formula & space group & method & result \\
\hline
Ag$_2$CuAl & P2/m & hybrid DFT (HSE06) & conventional cell volume (4 atoms) 62.62 Å³; volume per atom 15.65 Å³ \\
MgZnSe$_2$ & R3m & PET-OMat-S (machine-learned potential) & unit-cell volume (hexagonal axes) 303.5 Å³; number of formula units Z 3; volume per atom 25.29 Å³ \\
TiGe & Cmcm & DFT (r2SCAN) & volume of the conventional unit cell (Z = 4) 127.8 Å³ \\
In$_7$P$_4$Sb$_3$ & R3m & PET-OMAD-S (machine-learned potential) & cell volume V (hexagonal axes) 1222 Å³; number of atoms in the cell 42; volume per atom 29.09 Å³ \\